Computed values

* KSn$_{3}$SbTe$_{5}$ [R3m]: r2SCAN, of the electrons alone birefringence 2.278, refractive index 5.054
* KAs4O6I [P6/mmm]: r2SCAN, of the electrons alone, at long wavelengths birefringence 0.381, refractive index 2.024
* Sc(CN$_{2}$)F [Amm2]: HSE06, of the electrons alone, at long wavelengths birefringence 0.763, refractive index 1.935
* Ba$_{2}$PdTe [R-3m]: r2SCAN, of the electrons alone, at long wavelengths birefringence 0.092, refractive index 2.912
* YOBr [P4/nmm]: r2SCAN, of the electrons alone, at long wavelengths birefringence 0.149, refractive index 1.971
* MgS$_{2}$O$_{7}$ [P-1]: r2SCAN, of the electrons alone, at long wavelengths birefringence 0.036, refractive index 1.508
* NaAlTe$_{2}$ [I4/mcm]: r2SCAN, of the electrons alone, at long wavelengths birefringence 0.293, refractive index 2.570
* InTeBr [P2$_{1}$/c]: r2SCAN, of the electrons alone, at long wavelengths birefringence 0.393, refractive index 2.412
* HgTe$_{2}$O$_{5}$ [P2$_{1}$/c]: r2SCAN, of the electrons alone, at long wavelengths birefringence 0.322, refractive index 2.117
* DySBr [Pmmn]: r2SCAN, of the electrons alone, at long wavelengths birefringence 0.263, refractive index 2.069
* OsSbTe [P21/c]: r2SCAN, of the electrons alone, at long wavelengths birefringence 0.273, refractive index 4.160
* Na2SnF6 [P42/mnm]: r2SCAN, of the electrons alone, at long wavelengths birefringence 0.011, refractive index 1.383